Computed values

Compound	Space group	Functional	Magnetic moment [μB/atom]
K2FeTiSe4	P2/c, monoclinic	r²SCAN	0.00
Ti4Rh3	R-3, rhombohedral	r²SCAN	0.00
Pa2Ni6Ru2P	Amm2, orthorhombic	r²SCAN	0.00
GdAu2In	Fm-3m	PBE	0.00